Formula; Symmetry; Method; Result
Tl₃MnCl₅; I4/mcm; DFT-HSE06; size of the largest magnetic moment inside any manganese atomic sphere 4.32 μB
K₃VBr₆; R3̄c; DFT-HSE06; size of the largest magnetic moment inside any vanadium atomic sphere 1.85 μB
GdCo₃O₆; C2/m; DFT-HSE06; size of the largest magnetic moment inside any gadolinium atomic sphere 6.87 μB
Na₃MnCr₂O₆; C2/m; DFT-HSE06; "size of the largest magnetic moment inside any manganese atomic sphere 3.38 μB; size of the largest magnetic moment inside any chromium atomic sphere 2.45 μB"
Fe(H2PO4)2·2H2O; P21/c; DFT-HSE06; size of the largest magnetic moment inside any iron atomic sphere 3.52 μB
NaFe(SeO₃)₂; Pnma; DFT-HSE06; "size of the largest magnetic moment inside any iron atomic sphere 4.05 μB; size of the largest magnetic moment inside any oxygen atomic sphere 0.10 μB"
CaPaNb₂O₈; I4̄; DFT-HSE06; size of the largest magnetic moment inside any protactinium atomic sphere 0.82 μB
Ni3Sb4O6F6; I-43m; DFT-HSE06; size of the largest magnetic moment inside any nickel atomic sphere 1.74 μB